Simulation summary

| Crystal | Symmetry | Functional | Result |
|---|---|---|---|
| Sc4Ag3Al | R-3m | r2SCAN meta-GGA | interband imaginary permittivity ε″ at 0.5 eV 43; interband imaginary permittivity ε″ at 0.75 eV 15; interband imaginary permittivity ε″ at 1 eV 12; interband imaginary permittivity ε″ at 1.25 eV 12; interband imaginary permittivity ε″ at 1.5 eV 13; interband imaginary permittivity ε″ at 2 eV 12 |
| monoclinic Pd-Au-In compound PdAu6In2 | No. 12 | r2SCAN meta-GGA | interband imaginary permittivity ε″ at 3 eV 8.5; interband imaginary permittivity ε″ at 5 eV 4.9 |